## tetragonal Zr5SiN8 [I-4, no. 82]
DFT (PBEsol) results
theoretical band gap: 1.46 eV

## monoclinic In3Si2H2S3 [P21/m, no. 11]
DD-RSH-CAM with spin-orbit coupling results
theoretical band gap: 1.78 eV

## hexagonal InAl3 [P63/mmc, no. 194], (0001) facet, 5.1 Å film
DFT (PBE) results
theoretical band gap: 0.00 eV

## tetragonal lithium tetrafluoroaurate [I4/mcm, no. 140]
HSE06 hybrid DFT results
theoretical band gap: 3.94 eV